Computed values

Al6 Co1 Ir5 in Cmmm / r²SCAN / plasma frequency 4.09 eV / rms Fermi velocity 6.92 ×10⁵ m/s / resistivity times mean free path 23.1 ×10⁻¹⁶ Ω m² / lowest plasma frequency 3.84 eV / highest plasma frequency 4.37 eV / resistivity times mean free path along best axis 19.3 ×10⁻¹⁶ Ω m²
Li8 P2 S1 in Immm / r²SCAN / energy above hull 47 meV/atom / cohesive energy 2.98 eV/atom / density 1.62 g/cm³
B6 Ga1 O18 Sr6 Y1 in R3̄ / r²SCAN / highest phonon frequency 1361 cm-1 / highest longitudinal phonon frequency at gamma 1349 cm-1 / mean phonon frequency 473 cm-1 / Debye temperature of the mean phonon frequency 908 K / widest phonon gap 252 cm-1 / zero point energy 88.0 meV/atom
Nb9 Ta7 in Pm3̄m / r²SCAN / states at the Fermi level 1.34 per eV per atom
LaFeSi in Pnma / r²SCAN / resistivity times mean free path along worst axis 50.2 ×10⁻¹⁶ Ω m²
C₁₆H₂₆NiO₂S₄ in P1̄ / r2SCAN+rVV10 / electron density of states mass 11 m_e / effective density of conduction states at 300 K 8.9e+20 per cm³ / distance to the next conduction band 0.16 eV / hole density of states mass 20 m_e / effective density of valence states at 300 K 2.2e+21 per cm³ / distance to the next valence band 0.13 eV
Cr1 Ga1 O6 V1 in P4₂nm / r2SCAN+U / mean Bader basin volume (Ga) 6.8 Å³ / mean Bader basin volume (Cr) 6.8 Å³ / mean Bader basin volume (V) 6.2 Å³ / mean Bader basin volume (O) 11.2 Å³
Au2 Ba8 Rh3 in C2/m / r²SCAN / magnetisation 0.013 T / spin polarisation at Fermi level -21 %
BaGa₂GeSe₆ (BGGSe) in P1 / r2SCAN+rVV10 / volume 26.5 Å³/atom
Li8 O8 Pb1 Sn1 in Amm2, on the lattice of Li8SnGeO8 / G0W0+BSE / binding energy of the lowest direct exciton 1.061 eV / energy of the lowest bright exciton 3.259 eV / refractive index at 589 nm with excitons 1.914
CaAt2 in P-3m1 / LDA / computed smallest direct gap 2.897 eV
CaBiCr2O8 in F222 / r2SCAN+U / states at the Fermi level per eV per atom of its element (Ca 3d) 0.030 / states at the Fermi level per eV per atom of its element (Bi 6s) 0.005 / states at the Fermi level per eV per atom of its element (Bi 6p) 0.053 / states at the Fermi level per eV per atom of its element (Cr 3d) 0.43 / states at the Fermi level per eV per atom of its element (O 2p) 0.084
Ho1 Na2 O8 P1 W1 in Ibca / r²SCAN / hole mass (along b) 9.2 m_e / hole mass (along a) 10 m_e / hole mass (along c) 25 m_e
Co1 Cs2 Nb1 S4 in P1̄ / r2SCAN+rVV10 / formation energy -1.27 eV/atom
Mg3Al2SiO8 in Cm, +0.5% biaxial strain in the (010) plane / HSE06 / computed smallest direct gap 5.418 eV
Ag1 Ga1 P2 S6 in C2, atomically thin sheet, 2 layers / rVV10 / cleavage energy 0.35 J/m2